At the PBEsol level, AgIrRu2 (C2/m, No. 12) shows a unit cell volume of 114.3 Å³, a number of atoms in the cell of 8 and a volume per atom of 14.28 Å³.
According to PBEsol+D3, calcite calcium carbonate has a unit cell volume (hexagonal axes) of 359.5 Å³, a number of formula units Z of 6 and a volume per atom of 11.98 Å³.